DFT results

Compound	Symmetry	Method	Remark	Result
thallium copper beryllium selenide TlCuBeSe2	Pmc2_1, No. 26	r2SCAN+rVV10	-	unit cell volume (Z = 4) 393.6 Å³
MnNiSn intermetallic	Cmcm, No. 63	PET-OMat-S (machine-learned potential)	-	conventional cell volume (12 atoms) 181.8 Å³
CsRb2AsCl6	P21/c	r2SCAN+rVV10	-	unit-cell volume 653.4 Å³; number of formula units Z 2
Ca2AgN	Cmcm	DFT-PBEsol	-	unit cell volume (Z = 4) 313.8 Å³
aluminum antimonide AlSb	Pmmn, No. 59	DFT-r2SCAN	doubtful	volume of the conventional unit cell (Z = 2) 94.15 Å³
cesium gold tin telluride CsAuSn15Te15	P1, No. 1	DFT-r2SCAN	-	volume of the unit cell (Z = 1) 1068 Å³
barium titanium niobium oxide Ba7Ti2Nb4O21	R-3m, No. 166	DFT-r2SCAN	-	cell volume (hexagonal axes, Z = 3) 1432 Å³; volume per atom 14.04 Å³
Mg4ZnS4Se	P1, No. 1	PET-OMat-S (machine-learned potential)	-	unit cell volume 232.2 Å³; number of formula units Z 1; volume per atom 23.22 Å³
Sr2TeI2	P-3m1, No. 164	PET-MAD-S 1.6+D3(BJ) (machine-learned potential)	-	volume of the unit cell 207.1 Å³; number of atoms in the cell 5
Ca2NiTeO6	P2_1/c, No. 14	DFT-r2SCAN	-	cell volume V 231.6 Å³; number of formula units Z 2
titanium tantalum selenide TiTaSe	P4/nmm, No. 129	DFT-r2SCAN	-	volume of the unit cell 114.7 Å³; number of formula units Z 2
P8S19	R3, No. 146	r2SCAN+D4	-	conventional cell volume (hexagonal axes) 2492 Å³; number of formula units Z 3